When Au1 N1 Sr2 (space group R$\bar{3}$m, no. 166) is calculated with r2SCAN, the cell volume V (hexagonal axes, Z = 3) is 290.7 Å³.
When La2 Te5 Yb2 (space group P2$_1$/m, no. 11) is calculated with r²SCAN+rVV10, the unit-cell volume (72 atoms) is 2407 Å³.
When Ru1 Tc3 Y2 (space group P6$_3$/mmc, no. 194) is calculated with r2SCAN, the cell volume (12 atoms) is 217.3 Å³.
When Hg1 Mg1 P4 Si2 (space group I$\bar{4}$, no. 82) is calculated with r²SCAN+rVV10, the unit cell volume (16 atoms) is 333.1 Å³ and the volume per atom is 20.82 Å³.
When As2 Mn2 Zn1 (space group P$\bar{3}$m1, no. 164) is calculated with PBEsol, the volume of the conventional unit cell is 83.50 Å³ and the number of atoms in the cell is 5.
We ran PET-OMat-S (machine-learned potential) on Zn2SeTe (space group P1) and found that its cell volume V is 212.5 Å³, its number of formula units Z is 2 and its volume per atom is 26.56 Å³.
When CrTaS4 (space group P-6m2) is calculated with rev-vdW-DF2, the conventional cell volume (6 atoms) is 106.3 Å³.
When Cu2 F9 K3 Rh1 (space group P$\bar{3}$m1, no. 164) is calculated with r2SCAN, the volume of the conventional unit cell is 202.7 Å³ and the number of atoms in the cell is 15.
We ran r2SCAN on Au1 Pd3 Ti8 V4 (space group Cm, no. 8) and found that its volume of the conventional unit cell (32 atoms) is 487.9 Å³.
When C2 Ca1 O6 Pb1 (space group R$\bar{3}$, no. 148) is calculated with PBEsol, the cell volume V (hexagonal axes) is 399.8 Å³ and the number of atoms in the cell is 30.
When CoNiB (space group Fdd2) is calculated with r2SCAN, the cell volume V (Z = 16) is 441.6 Å³.
We ran PBEsol+U on Ba2 F6 Ni1 (space group P$\bar{3}$m1, no. 164) and found that its cell volume V (Z = 1) is 124.7 Å³.
We ran r2SCAN on B1 Zr2 (space group P6$_3$/mmc, no. 194) and found that its volume of the unit cell (Z = 4) is 204.2 Å³.
We ran PBEsol on Mg2RuInGa2 (space group C2/m) and found that its unit cell volume (12 atoms) is 213.4 Å³.
When La2 S2 Se1 (space group P$\bar{3}$m1, no. 164) is calculated with r²SCAN+rVV10, the cell volume V is 139.0 Å³ and the number of atoms in the cell is 5.
We ran MS0 on Mn1 Ti1 V2 (space group Fm$\bar{3}$m, no. 225) (remark: doubtful: a missing or small moment may come from starting with too little spin, or none) and found that its cell volume is 208.3 Å³ and its number of formula units Z is 4.
When Hf1 Sb1 Te1 (space group Immm, no. 71) is calculated with r2SCAN, the unit cell volume is 304.6 Å³ and the number of atoms in the cell is 12.
We ran SevenNet-l3i5 (machine-learned potential) on Au1 Ga1 S2 (space group I$\bar{4}$2m, no. 121) and found that its unit cell volume is 397.2 Å³ and its number of formula units Z is 4.
We ran r²SCAN+U on O3 Ti1 V1 (space group R$\bar{3}$, no. 148) and found that its volume of the unit cell (hexagonal axes, 30 atoms) is 314.7 Å³.
We ran MS-B86bl on As1 Cu1 Sr1 (space group P4/nmm, no. 129) and found that its volume of the unit cell is 133.2 Å³ and its number of formula units Z is 2.
We ran rev-vdW-DF2 on S1 V2 (space group P4/nmm, no. 129) and found that its volume of the conventional unit cell is 84.13 Å³ and its number of atoms in the cell is 6.
When Ag1 In1 Te4 Zn2 (space group I$\bar{4}$2m, no. 121) is calculated with r²SCAN+D4, the conventional cell volume is 492.9 Å³ and the number of formula units Z is 2.
When Cd3 Se4 Zn1 (space group I$\bar{4}$2m, no. 121) is calculated with PET-OMAD-S (machine-learned potential), the volume of the conventional unit cell (16 atoms) is 425.2 Å³.
When As3 Cs1 Fe4 P1 (space group Amm2, no. 38) is calculated with r2SCAN, the cell volume V is 477.7 Å³ and the number of atoms in the cell is 18.